Within r2SCAN+rVV10, Nb5Te4(100) (I4/m) covered by Na(110) (Im-3m) is found to have a work of separation W_sep of 0.489 J/m2, a shortest nearest-neighbor distance across the interface of 3.10 Å and a Φ(Na) − Φ(Nb5Te4) of -1.17 eV.

Within r2SCAN+rVV10, Al(111) (Fm-3m) covered by Bi4Se3(0001) (R-3m) is found to have a work of separation W_sep of 0.627 J/m2, a shortest nearest-neighbor distance across the interface of 2.95 Å and a Φ(Bi4Se3) − Φ(Al) of 0.347 eV.

Within r2SCAN+rVV10, a CuPd(110) coating on Si3N4(10−10) (β-silicon nitride structure) (remark: this method failed its lab check) is found to have a work of separation W_sep of 2.49 J/m2, a work of adhesion (capped at twice the metal surface energy) of 2.49 J/m2 and an equilibrium contact angle of 74 °.

Within r2SCAN+rVV10, Cu2CdGeTe4(001) (I-42m) covered by CoPt(001) (P4/mmm) (remark: this method failed a lab check: work of separation) is found to have a work of separation W_sep of 2.09 J/m2.